Computed values

At the SevenNet-0 (machine-learned potential) level, LaAuO (#129) shows a conventional cell volume of 128.4 Å³ and a number of formula units Z of 2.

According to PBE, rock-salt germanium monoselenide (#225) has a conventional cell volume (8 atoms) of 181.3 Å³.

According to PET-OMat-S (machine-learned potential), Rb<sub>3</sub>InH<sub>6</sub> (#225) has a conventional cell volume (40 atoms) of 802.2 Å³.

At the PBEsol level, HfMoN<sub>2</sub> (#58) shows a conventional cell volume of 85.59 Å³ and a number of atoms in the cell of 8.